Q: What does r2SCAN+rVV10 give for Rb3PS4 (Pnma)?
A: The V$_{zz}$ at the P nucleus is 0.46 ×10²¹ V/m² and the η$_{Q}$(P) is 0.76.